First-principles data

[r2SCAN meta-GGA] Ba5Au4In (space group #123): daylight through a 10 nm film = 50 %, width of hyperbolic range = 0.00 eV, mean interband ε2 from 800 to 2500 nm = 18